Calculated properties

[r2SCAN] CoHC₅O₄ [C2/m]: nearest neighbours (H–C) = 1.08 Å, nearest neighbours (C–O) = 1.25 Å, nearest neighbours (C–C) = 1.39 Å, nearest neighbours (Co–O) = 2.00 Å
[r2SCAN] cesium potassium silver fluoride (Cs₃KAg₂F₉) [P-3m1]: electron density of states mass = 8.6 m_e, effective density of conduction states at 300 K = 6.3e+20 per cm³, distance to the next conduction band of its spin = 0.01 eV, hole mass = 5.7 m_e, hole density of states mass = 7.4 m_e, effective density of valence states at 300 K = 5e+20 per cm³